Computed values

CsAmSe₂ (R3̄m, rhombohedral) by r²SCAN+rVV10 => V_zz at the Cs nucleus -13.2 ×10²¹ V/m², EFG asymmetry parameter η at the Cs site 0.00, magnitude of the Cs quadrupole coupling constant 1.10 MHz, highest pure quadrupole resonance frequency of cesium 0.235 MHz, V_zz at the Se nucleus 2.08 ×10²¹ V/m², EFG asymmetry parameter η at the Se site 0.00
La₂Pd₁₂Si₇ (P3̄, trigonal) by r²SCAN => bulk modulus K 155 GPa
LaInSe2 (Amm2), holes by HSE06+SOC => absolute Seebeck coefficient S(T = 900 K) at doping level N = 1e+18 cm⁻³ 56 μV K⁻¹, absolute Seebeck coefficient S(T = 900 K) at doping level N = 1e+19 cm⁻³ 163 μV K⁻¹, absolute Seebeck coefficient S(T = 900 K) at doping level N = 1e+20 cm⁻³ 173 μV K⁻¹
Fr₄MnCl₆ (R3̄c, rhombohedral) by r²SCAN+U+rVV10 => formation energy -2.1 eV atom⁻¹
WO3 (P212121), holes by HSE06+SOC => absolute Seebeck coefficient S(T = 300 K) at doping level N = 1e+18 cm⁻³ 706 μV K⁻¹, absolute Seebeck coefficient S(T = 300 K) at doping level N = 1e+19 cm⁻³ 508 μV K⁻¹, absolute Seebeck coefficient S(T = 300 K) at doping level N = 1e+20 cm⁻³ 311 μV K⁻¹, absolute Seebeck coefficient S(T = 300 K) at doping level N = 1e+21 cm⁻³ 127 μV K⁻¹
3R-moly disulfide, temperature: 300, mass of: S, mass: 16.0 by Boltzmann equation in r²SCAN+rVV10, with S's mass set to 16 => relative coherence contribution to the lattice thermal conductivity at 300 K (BTE, r2SCAN, one element's mass changed) 0.03 %, four-phonon scattering fraction for heat-carrying modes at 300 K from the Boltzmann transport equation with r2SCAN and an altered atomic mass for one element 2.2 %, mean free path above which phonons carry half of the heat at 300 K (Boltzmann transport equation, r²SCAN, altered mass for one element) 193.6 nm, κ_L along a at 300 K (BTE, r2SCAN, one element's mass modified) 145.18 W m-1 K-1, phonon thermal conductivity along the b axis at T = 300 K from r²SCAN Boltzmann transport calculations with the mass of one atomic species modified 145.18 W m-1 K-1, c-axis lattice thermal conductivity at 300 K from the Boltzmann transport equation in r2SCAN with the atomic mass of one element altered 3.08 W m-1 K-1
MgLaSn (P6₃/mmc, hexagonal), Mg-site In (In_Mg), site fraction 1/12 by GGA-PBEsol => density of electronic states g(E) within roughly 0.4 eV on either side of the Fermi level 0.536 states/eV per atom
V3Cr3C (Fd-3m) by r²SCAN => shear modulus 137 GPa, elastic modulus 350 GPa
C₈H₅MnO₃ (P2₁/c, monoclinic) by r²SCAN+rVV10 => hull distance 308 meV atom⁻¹, cohesive energy (E_coh) 5.35 eV atom⁻¹, mass per unit volume 1.83 g/cc
La₂Ni₃Si₂ (P2₁/c, monoclinic) by r²SCAN => bulk modulus K 96 GPa
PtAu₂In₄ (P1̄, triclinic) by r²SCAN => hyperbolic bandwidth 0.00 eV, average interband dielectric loss factor ε″ over the 800–2500 nm band 40
a-(ZrO₂)₀.₃₈(HfO₂)₀.₃₇(TiO₂)₀.₂₅ by r²SCAN+rVV10 (remark: a learned potential made the glass) => mass density ρ_m 6.658 g/cc, Young's modulus E 131.551 GPa, mean coordination of the cations 6.290, average bond length 2.079 Å, energy of formation ΔE_f -3.600 eV atom⁻¹